DFT results

| compound | symmetry | theory | result |
|---|---|---|---|
| Mn7Co3O11 | P21 | r2SCAN+U | mass density 4.80 g/cm3; formation energy ΔEcp relative to the most competing phases 101 meV atom⁻¹ |
| In15Y15CaSiO48 | P1 | r2SCAN | mass density 6.34 g/cm3; formation energy ΔEcp relative to the most competing phases 66 meV atom⁻¹; cohesive energy per atom 5.83 eV per atom |